crystal, space group, case, theory, DOS within ~0.2 eV of E_F [states/eV per atom]
hexagonal HfZr2, "P-62m, No. 189", -, WC, 1.009
monoclinic Ta4CN(010), "C2/m, No. 12", 6.2 Å film, GGA-PBEsol, 0.795
orthorhombic Ca2MgNi2, "Immm, No. 71", -, LDA, 0.488
Mg2HfZn3, -, "film with its surfaces parallel to the (101) planes, about 12 Å thick ({310} on the underlying cubic axes)", HSE12+SOC, 0.391